| crystal | space group | case | theory | remark | surface energy [J/m2] |
|---|---|---|---|---|---|
| tetragonal LaIrRhAs₂ | P4/nmm, tetragonal | (100) facet, film thickness 8.6 Å | r2SCAN+D3(BJ)-ATM+SOC | doubtful: it includes the strain energy of another functional's geometry | 1.25 |
| tetragonal TiVMnC | I4mm, tetragonal | (110) facet | DFT-r2SCAN | - | 2.32 |
| orthorhombic ScRuSi | Pnma, orthorhombic | (102) facet | DFT-r2SCAN | - | 1.79 |
| rhombohedral HfZr₂N | R3̄m, rhombohedral | (112̄0) facet, film thickness 8.0 Å | DFT (LDA) | doubtful: it includes the strain energy of another functional's geometry | 2.35 |
| orthorhombic vanadium(II) oxide | Pmmn, orthorhombic | (101) facet | DFT-r2SCAN | - | 1.40 |
| tetragonal MnFe | P4/nmm, tetragonal | (100) facet | DFT-r2SCAN | - | 1.90 |
| tetragonal CuTcO₄ | I4̄, tetragonal | (213) facet | r2SCAN+U | - | 0.20 |
| orthorhombic Ba₂SnTe₅ | Pnma, orthorhombic | (001) facet, top layer 2 Te, then Sn | r2SCAN+rVV10 | - | 0.42 |
| tetragonal Co₃Pt₄Cu | P4/mmm, tetragonal | (110) facet, film thickness 3.8 Å | EAM (force field) | - | 2.63 |
| orthorhombic Sr₂PdO₄ | Pbam, orthorhombic | (010) facet, film thickness 9.8 Å | HISS+SOC | doubtful: it includes the strain energy of another functional's geometry | 1.64 |
| BPH2 | P3m1 | (11-20) surface | r2SCAN+rVV10 | - | 1.31 |
| tetragonal SnTe₃ | P4/nmm, tetragonal | (100) facet, film thickness 6.6 Å | DFT-PBEsol | - | 0.33 |
| monoclinic Ba₃Zn₂P₄ | C2/m, monoclinic | (010) facet, film thickness 4.3 Å | r2SCAN+D3(BJ)-ATM | - | 0.80 |
| rhombohedral CrMoF₆ | R3̄, rhombohedral | (21̄1̄6) facet | r2SCAN+U | - | 1.26 |
| monoclinic Ca₂Ag₃Au | Cm, monoclinic | (010) facet, top layer Ca₂Ag₃Au, then Ca₂Ag₃Au | DFT-r2SCAN | - | 0.88 |
| orthorhombic Sc₃Co₄Pd₂In₂Sn | Immm, orthorhombic | (100) facet | DFT-r2SCAN | - | 1.51 |
| tetragonal lithium metagallate | I4̄2d, tetragonal | (112) facet | r2SCAN+rVV10 | - | 1.76 |
| tetragonal Zr₂TiCu | P4/mmm, tetragonal | (110) facet, film thickness 6.5 Å | DFT-PBEsol | - | 1.84 |
| tetragonal TiPt₆Zn | P4/mmm, tetragonal | (112) facet | DFT-r2SCAN | - | 1.92 |
| monoclinic Ca₂MnAl₃ | C2, monoclinic | (112) facet | DFT-r2SCAN | - | 1.05 |
| rhombohedral Sc₂SiTe | R3̄m, rhombohedral | (101̄7) facet | DFT-r2SCAN | - | 0.81 |
| orthorhombic Sc₂ZrN₃ | Immm, orthorhombic | (010) facet | DFT-r2SCAN | - | 1.48 |
| orthorhombic Sr₃MgRh₃ | Cmcm, orthorhombic | (010) facet, top layer 2 Sr, then Rh | DFT-r2SCAN | - | 0.70 |
| U2Ru2Sn | P4/mbm | (201) surface | DFT-r2SCAN | - | 1.11 |